DFT results

| Formula | Symmetry | Theory | Remark | K/G | Longitudinal wave velocity [km/s] | vt [km/s] | Average sound velocity [km/s] | θ_Debye [K] | Amorphous limit of the lattice thermal conductivity [W/m·K] |
|---|---|---|---|---|---|---|---|---|---|
| LaPt2InSi | No. 129 | DFT-r2SCAN | metallic, and in good metals electrons carry most of the heat | 3.68 | 4.00 | 1.78 | 2.01 | 220 | 0.57 |
| Y3Ag2In3 | No. 189 | DFT-r2SCAN | metallic, and in good metals electrons carry most of the heat | 2.16 | 3.99 | 2.13 | 2.38 | 244 | 0.54 |